amorphous Zr64Cu36 / r2SCAN meta-GGA (remark: a learned potential made the glass; this method failed its lab check) / total thermal conductivity at 300 K 5.10 W/(m K) / electronic thermal conductivity at 300 K 4.46 W/(m K) / vibrational thermal conductivity at 300 K 0.64 W/(m K)
amorphous W80Mo20 / r2SCAN meta-GGA (remark: a learned potential made the glass; some cells are partly ordered; this method failed its lab check) / total thermal conductivity at 300 K 6.36 W/(m K) / electronic thermal conductivity at 300 K 5.74 W/(m K) / vibrational thermal conductivity at 300 K 0.62 W/(m K)
amorphous Mo58Ti16P14Nb12 / r2SCAN meta-GGA (remark: a learned potential made the glass; this method failed its lab check) / total thermal conductivity at 300 K 5.82 W/(m K) / electronic thermal conductivity at 300 K 5.12 W/(m K) / vibrational thermal conductivity at 300 K 0.70 W/(m K)
amorphous Ta62Si23B8Ni7 / r2SCAN meta-GGA (remark: a learned potential made the glass; this method failed its lab check) / total thermal conductivity at 300 K 4.17 W/(m K) / electronic thermal conductivity at 300 K 3.73 W/(m K) / vibrational thermal conductivity at 300 K 0.45 W/(m K)
amorphous Al90Y10 / r2SCAN meta-GGA (remark: a learned potential made the glass; some cells are partly ordered; this method failed its lab check) / total thermal conductivity at 300 K 13.7 W/(m K) / electronic thermal conductivity at 300 K 12.9 W/(m K) / vibrational thermal conductivity at 300 K 0.78 W/(m K)
amorphous Zr67B22Nb11 / r2SCAN meta-GGA (remark: a learned potential made the glass; this method failed its lab check) / total thermal conductivity at 300 K 4.98 W/(m K) / electronic thermal conductivity at 300 K 4.40 W/(m K) / vibrational thermal conductivity at 300 K 0.58 W/(m K)
amorphous Ni52Si29Nb19 / r2SCAN meta-GGA (remark: a learned potential made the glass; this method failed its lab check) / total thermal conductivity at 300 K 4.64 W/(m K) / electronic thermal conductivity at 300 K 3.90 W/(m K) / vibrational thermal conductivity at 300 K 0.74 W/(m K)